With r²SCAN+U, we obtain for rhombohedral nickel titanate (NiTiO3) (R3c, #161) a spontaneous polarization Ps of 103 μC cm⁻², a barrier height for polarisation switching, upper bound of 272 meV atom⁻¹, an upper bound on the ideal switching field of 70.6 MV/cm and a nonpolar reference energy per atom above the polar state of 272 meV atom⁻¹.

With DFT-r2SCAN, we obtain for monoclinic strontium tantalum oxynitride (SrTaO2N) (Cc, #9) a spontaneous polarization Ps of 37.5 μC cm⁻², a barrier height for polarisation switching, upper bound of 11.3 meV atom⁻¹, a polar well depth ΔE per atom (upper bound) of 11.3 meV atom⁻¹, an upper bound on the ideal switching field of 5.7 MV/cm and a nonpolar reference energy per atom above the polar state of 11.3 meV atom⁻¹.

Calculations on hexagonal strontium hexaaluminate (SrAl12O19) (P63mc, #186) with DFT-r2SCAN yield a spontaneous polarization Ps of 5.3 μC cm⁻², a barrier height for polarisation switching, upper bound of 0.6 meV atom⁻¹, a polar well depth ΔE per atom (upper bound) of 0.6 meV atom⁻¹, an upper bound on the ideal switching field of 3.2 MV/cm and a nonpolar reference energy per atom above the polar state of 0.6 meV atom⁻¹.

Calculations on monoclinic calcium manganese iron oxide Ca3MnFe2O8 (P21, #4) with r²SCAN+U yield a spontaneous polarization Ps of 24.0 μC cm⁻², a barrier height for polarisation switching, upper bound of 46.3 meV atom⁻¹, a polar well depth ΔE per atom (upper bound) of 46.3 meV atom⁻¹, an upper bound on the ideal switching field of 42.3 MV/cm and a nonpolar reference energy per atom above the polar state of 46.3 meV atom⁻¹.